* In3Ga4P6As [R3m, #160]: PBEsol electron band mass 0.07 m₀
* barium strontium calcium sulfide Ba3Sr2CaS6 [C2/m, #12]: r2SCAN+rVV10 electron band mass 0.44 m₀
* mercury telluride Hg2Te [P6/mmm, #191]: r2SCAN+rVV10 calculated band gap 0.00 eV
* ordered Ga0.75Al0.25Sb [P-43m, #215], point defect Sb_Al: r2SCAN+rVV10 with HSE06 band edges zero-phonon line for electron capture in charge state +2 0.65 eV, relaxation energy E_rel (electron capture, initial charge +2) 0.08 eV, peak emission energy Eem for electron capture at charge +2 (if radiative) 0.57 eV, emission linewidth at room temperature for electron capture by the +2 charge state 0.15 eV
* SrMgInAl2 intermetallic [Imm2, #44]: r²SCAN In–Al nearest-neighbor distance 2.72 Å, shortest Al–Al bond length 2.74 Å, Mg–Al nearest-neighbor distance 2.78 Å, Sr–Al nearest-neighbor distance 3.48 Å
* strontium lead tin selenide Sr2PbSnSe4 [P2/m, #10]: r2SCAN+rVV10 cell volume per atom 29.5 Å^3/atom
* silver vanadium oxide Ag2V2O7 [C2/c, #15]: r²SCAN EFG tensor eigenvalue Vzz for Ag -5.18 ×10²¹ V/m², electric field gradient asymmetry η at the silver nucleus 0.78, EFG tensor eigenvalue Vzz for V 2.62 ×10²¹ V/m², electric field gradient asymmetry η at the vanadium nucleus 0.59, magnitude of CQ(V) 3.29 MHz, maximum vanadium nuclear quadrupole resonance (NQR) frequency 0.679 MHz
* monoclinic alumina(100) on a hexagonal tungsten mononitride (10-10) substrate: r2SCAN+rVV10 (remark: an idealized interface; this method failed its lab check) inverse interface capacitance (electronic response only) 0.8 m²/F, additional equivalent oxide thickness (EOT) with clamped ions 0.3 Å
* NaCuMnSe2S [Cmcm, #63]: r²SCAN EFG tensor eigenvalue Vzz for Na 0.16 ×10²¹ V/m², electric field gradient asymmetry η at the sodium nucleus 0.93, magnitude of CQ(Na) 0.413 MHz, maximum sodium nuclear quadrupole resonance (NQR) frequency 0.235 MHz, EFG tensor eigenvalue Vzz for Cu -0.44 ×10²¹ V/m², electric field gradient asymmetry η at the copper nucleus 0.53
* NaTlBaCl6 [P312]: r2SCAN+rVV10 occupied Cl 3p band centre relative to the VBM -0.83 eV
* Ti4MoC4N [R-3m, #166]: r²SCAN crystallographic density Dx 5.79 g/cm³, energy above the lowest-energy combination of other phases 57 meV/atom, E_coh per atom 6.96 eV per atom, electronic density of states at the Fermi level N(EF) 0.34 per eV per atom
* WNi2 [Immm], +1% biaxial strain in the (001) plane: PBEsol density of states N(E) averaged over approximately EF ± 0.2 eV 0.609 states/eV per atom, average Fermi velocity 4.172 10⁵ m/s, E(ε) − E(0) 3.917 meV/atom, average in-plane stress (tensile positive) 5.108 GPa
* Cu2HgSnTe3S [Cm, #8], (110) face, Te-terminated, with Cu beneath: r2SCAN+rVV10 electron work function 5.46 eV
* CsK(ClO4)2 [R-3m], holes: r2SCAN + SOC (remark: The holes are so heavy that they may hop rather than move in bands, which the calculation assumes) maximum PF/τ at room temperature 9.4 ×10¹⁰ W/(m K² s), maximum PF/τ at 600 K 8.7 ×10¹⁰ W/(m K² s), maximum PF/τ at 900 K 7.2 ×10¹⁰ W/(m K² s)
* hafnium tin antimonide HfSnSb [P4/nmm, #129]: r²SCAN modulus of elasticity in shear 54.6 GPa, Young's modulus E 138 GPa, Poisson's ratio 0.26, crystallographic density Dx 9.84 g/cm³, inverse volume compressibility 96.5 GPa, universal elastic anisotropy index 0.71
* Ce(IO3)3 [P21/c]: r²SCAN electron occupation of the 2p subshell per oxygen atom 4.8, occupied O 2p band centre relative to the VBM -5.02 eV
* LaCoZn3 intermetallic [P21/m, #11]: r²SCAN magnetization 0.20 T, spin polarization at EF -11 %
* zircon-type CeVO4: RPBE formation enthalpy -2.87 eV per atom
* Y2AuCu intermetallic [Amm2, #38]: r²SCAN cell volume per atom 22.8 Å^3/atom
* L10 PdPt: r²SCAN density of states at the Fermi energy 1.62 per eV per atom
* ordered Ba2.5Sr1.5Ir [Ibam, #72]: r²SCAN distance to the convex hull 71 meV/atom, E_coh per atom 3.11 eV per atom, crystallographic density Dx 4.46 g/cm³, DFT+SOC formation energy -0.104 eV per atom
* LiVO(CO3) [P21/c, #14]: HSE06 calculated band gap 2.70 eV
* BaMgSiO4 [P63, #173]: r²SCAN electron eff. mass (ab plane) 0.47 m₀, electron effective mass along c 0.51 m₀
* Cu8Zn3 intermetallic [C2/m, #12]: r²SCAN Cu 3d PDOS at EF (states/eV/Cu atom) 0.085, Zn 3d PDOS at EF (states/eV/Zn atom) 0.008